Computed values

According to r2SCAN, CaIrSn2 in Cmcm has a root-mean-square displacement of calcium atoms along a at 298 K of 0.097 Å, a b-axis RMS displacement of Ca at 298 K of 0.089 Å, a 298 K rms displacement ⟨u_c²⟩^(1/2) of calcium atoms of 0.106 Å, a root-mean-square displacement of iridium atoms along a at 298 K of 0.073 Å, a b-axis RMS displacement of Ir at 298 K of 0.080 Å and a 298 K rms displacement ⟨u_c²⟩^(1/2) of iridium atoms of 0.077 Å.